DFT results

- L10 AuCu: PET-OMAD-S (machine-learned potential) volume of the unit cell 28.37 Å³, number of formula units Z 1